r²SCAN+U predicts that Fe₁₃Ti₇O₃₀ (P1) has a max. atomic moment of 3.90 μB, a magnetisation μ_0M of 0.09 T and a lowest energy among non-FM spin configurations, referenced to FM of -85 meV per magnetic atom.

r²SCAN+U predicts that CuZnNiO₃ (P2₁/c) has a max. atomic moment of 1.67 μB, a magnetisation μ_0M of 0.00 T and a lowest energy among non-FM spin configurations, referenced to FM of -41 meV per magnetic atom.

r²SCAN gives HfMoFe₄Ga₂ (P4/mmm) a max. atomic moment of 2.23 μB, a magnetisation μ_0M of 0.00 T, a spin polarization ratio at the Fermi energy (absolute value) of 0.00 % and a lowest energy among non-FM spin configurations, referenced to FM of -165 meV per magnetic atom.

r²SCAN+U gives AgCo₂O₄ (Cm) a max. atomic moment of 1.09 μB, a magnetisation μ_0M of 0.00 T and a lowest energy among non-FM spin configurations, referenced to FM of -11.9 meV per magnetic atom.